First-principles data

We ran r2SCAN meta-GGA on Zr2MoC3 [P63/mmc] and found that its unit-cell volume (Z = 2) is 146.6 Å³.

We ran DFT (PBEsol) on Ni2AgIn4 [R-3m] and found that its cell volume V (hexagonal axes) is 408.7 Å³ and its number of atoms in the cell is 21.